{"compound": "K2Na2OSe", "space_group": "P4mm, no. 99", "method": "HSE06", "maximum phonon frequency at Γ (simulation cell) [1/cm]": 283.9}